Computed values

According to PBEsol+DMFT, Ta6PdPt in Pm-3 (+1.6% uniaxial strain along [111]) has a Sommerfeld coefficient γ of 16.712 mJ/(mol K²).
At the PBEsol+DMFT level, YFeGe in I4/mmm shows a Sommerfeld coefficient γ of 6.630 mJ/(mol K²).
At the r2SCAN, harmonic, at constant volume level, NaRa4B3N6 in Im-3m, #229 shows a harmonic heat capacity CV at 298 K (r2SCAN) of 267 J/(mol K).
According to r2SCAN meta-GGA, Y2Pt3Zn in Fmmm has an E above hull of 120 meV per atom, an atomization energy per atom of 5.50 eV atom⁻¹, a density of states at the Fermi level of 0.62 per eV per atom, an unrenormalized Sommerfeld coefficient γ0 of 8.82 mJ/(mol K²), a crystallographic density Dx of 11.39 g cm⁻³ and an energy of formation including the spin-orbit interaction of -1.009 eV atom⁻¹.
According to r2SCAN meta-GGA, Co5Zn in P-62m, #189 has an E above hull of 63 meV per atom, an atomization energy per atom of 4.14 eV atom⁻¹, a density of states at the Fermi level of 0.61 per eV per atom, an unrenormalized Sommerfeld coefficient γ0 of 8.64 mJ/(mol K²) and a crystallographic density Dx of 9.04 g cm⁻³.
According to PBEsol+DMFT, the (0001) Ti3In2 surface in R-3m, #166 (14.6-Å-thick slab) has a Sommerfeld coefficient γ of 20.760 mJ/(mol K²).
At the r2SCAN meta-GGA level, NiRhB in F-43m shows an E above hull of 39 meV per atom, an atomization energy per atom of 5.71 eV atom⁻¹, a density of states at the Fermi level of 0.68 per eV per atom, an unrenormalized Sommerfeld coefficient γ0 of 4.80 mJ/(mol K²) and a crystallographic density Dx of 8.99 g cm⁻³.
According to r2SCAN meta-GGA, BaMg6In2 in P4/mmm has an E above hull of 11 meV per atom, an atomization energy per atom of 2.12 eV atom⁻¹, a density of states at the Fermi level of 0.36 per eV per atom, an unrenormalized Sommerfeld coefficient γ0 of 7.74 mJ/(mol K²) and a crystallographic density Dx of 3.55 g cm⁻³.